Calculated properties

## non-crystalline (SiO2)0.688(MgO)0.271(La2O3)0.042
r2SCAN+rVV10 results
remark: a learned potential made the glass
density: 2.92 g/cm³